DFT results

| crystal | symmetry | method | result |
|---|---|---|---|
| Ca3Al | Fm-3m | revTPSS | conventional cell volume 494.4 Å³; number of formula units Z 4 |
| RhAsS | P213 | r2SCAN | unit cell volume 196.0 Å³; number of formula units Z 4; volume per atom 16.33 Å³ |
| rock-salt magnesium sulphide | Fm-3m, cubic | PW91 | conventional cell volume (8 atoms) 143.3 Å³ |
| Sr3Ge2O7 | P21/c | r²SCAN+rVV10 | unit cell volume 773.3 Å³; number of atoms in the cell 48 |
| Ti2TaIr | P42/mmc, tetragonal | HSE06 | unit cell volume 127.8 Å³; number of formula units Z 2 |
| Ag2HfTiO5 | P1 | r2SCAN | unit cell volume 242.6 Å³; number of atoms in the cell 18 |
| hexagonal-diamond Ge | P63/mmc | GFN1-xTB (tight binding) | unit cell volume 97.40 Å³; number of atoms in the cell 4 |
| monoclinic lithium metastannate | C2/c, monoclinic | r2SCAN | conventional cell volume (Z = 8) 476.6 Å³ |
| CdAt2 | R-3m, rhombohedral | HSE06+D3 | volume of the unit cell (hexagonal axes) 358.3 Å³; number of formula units Z 3 |
| Mo3Ag | P2/m | EAM (force field) | unit-cell volume 130.6 Å³; number of formula units Z 2; volume per atom 16.33 Å³ |
| CaAu6Al4 | P-6m2, hexagonal | r2SCAN | unit cell volume (Z = 1) 199.6 Å³; volume per atom 18.15 Å³ |
| Cd2AsCl | R3m | PET-OMat-S+D3(BJ) (machine-learned potential) | volume of the conventional unit cell (hexagonal axes, Z = 3) 351.6 Å³ |